{"compound": "LaY₃Se₆", "space_group": "P2₁/m", "method": "AMSET without the carriers' screening of phonons (r2SCAN's bands fitted to HSE06's, with spin-orbit coupling)", "μ_e (AMSET, 600 K) [cm²/Vs]": 9, "AMSET-calculated power factor (PF) at 600 K, maximised over electron concentration [μW/(cm K²)]": 3.1, "thermoelectric power from AMSET for 10¹⁹ electrons/cm³ at 600 K [μV/K]": -338, "maximum n-type thermoelectric figure of merit at 600 K for an assumed κ_L": 0.17, "AMSET-calculated n-type mobility at 600 K along the axis with the second-highest mobility [cm²/Vs]": 7, "1/τ_POP (electrons, pure crystal, 600 K) [per ps]": 266.8}